r2SCAN+rVV10 run on C6H6CdN8O4 in C2/c finished: bulk modulus B0 = 24 GPa
r2SCAN+rVV10 shifted to the HSE06 gap run on C14H13PS in P21 finished: refractive index at 589 nm in a direction 39° from the a axis = 1.79, index of refraction for b-polarized light (589 nm) = 1.93, refractive index at 14° from [001] at a wavelength of 589 nm = 1.94
DFT (r2SCAN) run on MgIrIn in Pmmm finished: magnitude of e²qQ/h at the In site = 580 MHz, highest pure quadrupole resonance frequency of indium = 92.0 MHz
DFT (r2SCAN) run on Mg2InSbN4 in Pmn21, self-trapped electron (remark: no self-trapped carrier was found) finished: trapping energy = 0.00 eV